formula; space group; case; method; remark; result
rhombohedral Sn3TeSe8; R-3m, no. 166; 300 K; r2SCAN+rVV10; -; "median group velocity of heat-carrying phonons along the direction of highest thermal conductivity 1.7 km s⁻¹; τ_median of heat carriers along the axis of largest κ 16 ps"
monoclinic Li3Cr2HfS6 (lithium chromium hafnium sulfide); C2/m, no. 12; -; DFT (r2SCAN); -; "Cr 3d contribution to N(E_F) in states per eV per Cr atom 1.44; Hf 5d contribution to N(E_F) in states per eV per Hf atom 0.33; S 3p contribution to N(E_F) in states per eV per S atom 0.23"
RhTe/ZnTe(001) interface; -; -; r2SCAN with HSE06 band edges; this method failed its lab check; "n-type Schottky barrier height 1.85 eV; p-type Schottky barrier height 0.11 eV"
α-FeSi2/Si(100) interface; -; -; DFT (r2SCAN); -; specific interface energy γ_i 1.25 J m⁻²
Au(110) [Fm-3m] on AlWO4(20-1) [C2/m]; -; -; r2SCAN+rVV10; this method failed a lab check: work of separation; work of separation 0.827 J m⁻²
amorphous hafnium aluminum zirconium oxynitride (Al/(Hf+Al+Zr) = 0.29, Zr/(Hf+Al+Zr) = 0.22, N/(N+O) = 0.13); -; -; DFT (r2SCAN); a learned potential made the glass; low-frequency dielectric constant 20.610
(011) monoclinic Bi2TeO6 surface; P2_1/c, no. 14; -; DFT (r2SCAN); -; surface energy per unit area 0.9 J m⁻²
rhombohedral Rb6NpO6 (rubidium neptunium oxide); R-3, no. 148; -; DFT (r2SCAN); -; "absolute local spin moment on Np including SOC 0.98 Bohr magnetons; net spin magnetic moment including spin–orbit interaction 0.95 μB per formula unit"
Sr2Au3ZnAl4; P-4m2; -; DFT (r2SCAN); -; enthalpy of formation -0.6 eV per atom
monoclinic K2AsS3; C2/m, no. 12; -; r2SCAN+rVV10; -; volume 30 A^3/atom
LaCuAs2; Fmm2; -; DFT (r2SCAN); -; "principal EFG component V_zz at the La site 2.07 ×10²¹ V/m²; EFG asymmetry parameter η at the La site 0.21; magnitude of C_Q(La) 10.3 MHz; highest zero-field quadrupole resonance frequency of the La nuclei 2.20 MHz; principal EFG component V_zz at the Cu site 0.73 ×10²¹ V/m²; EFG asymmetry parameter η at the Cu site 0.05"
trigonal Nb-V-W compound NbVW; P3m1, no. 156; -; MACE-MPA-0 (machine-learned potential); without LO-TO splitting; highest Γ-point phonon frequency 240 1/cm
Ti5Ga3; P63/mcm; (10-11) surface, ending in Ga over Ti and Ti; DFT (r2SCAN); -; magnetic moment within the atomic spheres of the uppermost Ti atoms 1.24 Bohr magnetons
monoclinic bismuth nickel manganese oxide; C2/c, no. 15; 300 K; r2SCAN+U; -; "frequency at 50% cumulative lattice thermal conductivity for 100 nm grains 59 1/cm; frequency at 90% cumulative lattice thermal conductivity for 100 nm grains 232 1/cm"
hexagonal PdNb4S8 (palladium niobium sulfide); P6_3/mmc, no. 194; -; DFT (r2SCAN); -; "modulus of elasticity in shear 39.1 GPa; elastic modulus 101 GPa; Poisson's ratio 0.29; ρ_calc 5.08 g/cc; inverse volume compressibility 76.0 GPa; elastic anisotropy index Aᵁ 1.7"
Ba2Co(OH)6; P21/c; -; r2SCAN+U; -; computed lowest direct bandgap 3.78 eV
film of GaP(110) [F-43m] on Ga2Te5(101) [I4/m]; -; -; r2SCAN+rVV10 with HSE06 band edges; -; "E_v(film) - E_v(substrate) -0.16 eV; E_c(film) - E_c(substrate) 0.56 eV"
orthorhombic ordered GeS0.5Te0.5; Pmn2_1, no. 31; -; DFT (LDA); without LO-TO splitting; highest Γ-point phonon frequency 277 1/cm
tetragonal K4GeBr6; P4/mnc, no. 128; -; r2SCAN+rVV10 shifted to the HSE06 gap; -; "long-wavelength limit of the optical refractive index n_∞ 1.88; high-frequency dielectric constant ε_∞ 3.55; refractive index at 589 nm 1.95; long-wavelength birefringence 0.036; Δn(589 nm) 0.043; Abbe's number 17"
Li2BF5; I41/amd; -; G0W0+BSE; -; "E_B of the lowest-lying direct exciton 2.108 eV; excitation energy of the lowest-lying bright excitonic state 10.56 eV; refractive index at 589 nm including excitonic effects 1.350"
Y3MgRh3Zn2; Amm2; -; DFT (r2SCAN); -; "elastic tensor component C11 134 GPa; elastic tensor component C12 88.7 GPa; elastic tensor component C13 85.8 GPa; elastic tensor component C22 138 GPa; elastic tensor component C23 68.1 GPa; elastic tensor component C33 143 GPa"
Ba2SnO4(001) [I4/mmm] on RbMnF3(100) [Pm-3m]; -; -; r2SCAN+rVV10; -; "work of separation 1.87 J m⁻²; shortest interatomic distance across the interface 1.98 Å; interfacial dipole -1.45 eV"
monoclinic ordered Sr0.5Ca0.5SiF6; P2, no. 3; -; DFT (r2SCAN); -; total magnetic moment per atom 0.0 μB/atom
In0.6875Ga0.3125As/Al0.0625Ga0.9375As0.5625Sb0.4375 on InP(001); -; -; HSE06 + spin-orbit coupling; -; "E_c(second layer) - E_c(first layer) 0.562 eV; E_v(first layer) - E_v(second layer) -0.275 eV; computed E_g(first layer) 0.477 eV; computed E_g(second layer) 0.764 eV"